Calculated properties

Formula; Space group; Method; Result
TiV3O8; P1; r2SCAN+U shifted to the HSE06 gap; "n(0) 2.35; ε_inf 5.53; refractive index at 589 nm 2.59; birefringence in the long-wavelength limit 0.242; Δn at 589 nm 0.348; E_onset (direct absorption, α = 1/μm) 2.37 eV"
CsRbRuO4; P2_1/m; r2SCAN shifted to the HSE06 gap; "n(0) 1.85; ε_inf 3.41; refractive index at 589 nm 1.91; birefringence in the long-wavelength limit 0.053; Δn at 589 nm 0.067; E_onset (direct absorption, α = 1/μm) 2.77 eV"
SrCaHfSnO6; F-43m; r2SCAN shifted to the HSE06 gap; "n(0) 1.92; ε_inf 3.68; refractive index at 589 nm 1.95; Abbe's number 42; E_onset (direct absorption, α = 1/μm) 6.22 eV; theoretical optical absorption onset relative to Eg 0.71 eV"
Na3VO2S2; Pbca; r2SCAN shifted to the HSE06 gap; "n(0) 2.00; ε_inf 3.99; refractive index at 589 nm 2.11; birefringence in the long-wavelength limit 0.151; Δn at 589 nm 0.222; Abbe's number 10"
RbScIn2Cl6; R-3; r2SCAN+rVV10 shifted to the HSE06 gap; "n(0) 1.88; ε_inf 3.53; refractive index at 589 nm 1.94; birefringence in the long-wavelength limit 0.029; Δn at 589 nm 0.033; Abbe's number 20"
SrMn3(AsO4)3; Imma; r2SCAN+U shifted to the HSE06 gap; "n(0) 1.92; ε_inf 3.67; refractive index at 589 nm 2.34; birefringence in the long-wavelength limit 0.146; Δn at 589 nm 1.119; E_onset (direct absorption, α = 1/μm) 1.70 eV"
Na4GaRh3S8; R-3m; r2SCAN shifted to the HSE06 gap; "n(0) 2.76; ε_inf 7.64; refractive index at 589 nm 3.09; birefringence in the long-wavelength limit 0.413; Δn at 589 nm 0.538; E_onset (direct absorption, α = 1/μm) 2.34 eV"
CaMg3Si4O12; C2; r2SCAN shifted to the HSE06 gap; "n(0) 1.64; ε_inf 2.69; refractive index at 589 nm 1.65; birefringence in the long-wavelength limit 0.022; Δn at 589 nm 0.023; Abbe's number 77"